Computed values

At the r2SCAN meta-GGA level, MnFeCoNi [P3m1, #156] (remark: doubtful) shows a volume of the unit cell of 47.27 Å³ and a number of formula units Z of 1.
At the bond-order (force field) level, Cd2SeTe [R3m, #160] shows a unit cell volume (hexagonal axes) of 367.9 Å³, a number of formula units Z of 3 and a volume per atom of 30.66 Å³.
According to r²SCAN+rVV10, RbNaLi6Si8O20 [P1] has a volume of the conventional unit cell of 469.4 Å³, a number of formula units Z of 1 and a volume per atom of 13.04 Å³.
At the r2SCAN meta-GGA level, thortveitite-type cadmium pyroarsenate [C2/m, #12] shows a unit cell volume (Z = 2) of 302.7 Å³.
According to r2SCAN meta-GGA, Mg3Cu4Al [I4/mmm] has a unit cell volume of 231.9 Å³, a number of formula units Z of 2 and a volume per atom of 14.49 Å³.
At the rMS-RPBEl level, TaAuZn4 [P6/mmm, #191] shows a unit cell volume (6 atoms) of 91.37 Å³.
According to PET-OMAD-S+D3(BJ) (machine-learned potential), Ca2ZrTiO6 [Amm2] has a cell volume of 252.1 Å³ and a number of formula units Z of 2.
According to r2SCAN meta-GGA, InAlB2N4 [Pm, #6] has a volume of the unit cell of 82.09 Å³, a number of formula units Z of 1 and a volume per atom of 10.26 Å³.
At the r2SCAN meta-GGA level, Co7PdN2 [P4/mmm, #123] shows a unit cell volume of 104.8 Å³, a number of formula units Z of 1 and a volume per atom of 10.48 Å³.
At the DFT (PBE) level, Mn6SiGeC2 [P4/mmm, #123] shows a unit cell volume of 106.9 Å³ and a number of formula units Z of 1.
At the DFT (PBE) level, beta-ZrSi [Cmcm] shows a unit cell volume of 141.7 Å³, a number of atoms in the cell of 8 and a volume per atom of 17.71 Å³.
At the r²SCAN+rVV10 level, CoTa2F12·2H2O [P1, #1] shows a cell volume V (42 atoms) of 532.6 Å³.
At the HSE06 hybrid DFT level, Y2CuZn4Ga3 [P-4m2, #115] shows a unit cell volume of 180.5 Å³, a number of atoms in the cell of 10 and a volume per atom of 18.05 Å³.
At the optB88-vdW level, SiSSe [P3m1, #156] shows a unit-cell volume (Z = 1) of 61.08 Å³.
At the DFT (PBE) level, α-cesium lead iodide shows a unit cell volume of 263.1 Å³ and a number of formula units Z of 1.
According to revPBE+D3, A15 Zr3Au has a unit-cell volume of 159.4 Å³, a number of formula units Z of 2 and a volume per atom of 19.92 Å³.
At the DFT (PBEsol) level, ordered InSb0.5P0.5 [P-4m2, #115] shows a unit cell volume (4 atoms) of 119.2 Å³.
At the SevenNet-0 (machine-learned potential) level, cubic Laves phase LaAl2 [Fd-3m] shows a conventional cell volume of 540.1 Å³ and a number of formula units Z of 8.
According to DFT (PBE), KNaSeO3 [P6_3, #173] has a unit cell volume (Z = 2) of 202.1 Å³.
According to r2SCAN meta-GGA, Hf4TlGaPbN2 [P3m1] has a unit cell volume (9 atoms) of 158.0 Å³.
At the MACE-MPA-0 (machine-learned potential) level, Co3RhNi2 [P3m1] shows a cell volume of 70.26 Å³ and a number of atoms in the cell of 6.
According to r2SCAN meta-GGA, CaCoF5 [C2/m, #12] has a unit cell volume of 203.6 Å³ and a number of formula units Z of 2.
According to DFT (PBEsol), TiZr3S6Se2 [R-3m, #166] has a unit cell volume (hexagonal axes) of 802.0 Å³, a number of formula units Z of 3 and a volume per atom of 22.28 Å³.
At the DFT (PBEsol) level, rhombohedral lanthanum cobaltite shows a unit cell volume (hexagonal axes) of 324.0 Å³ and a number of atoms in the cell of 30.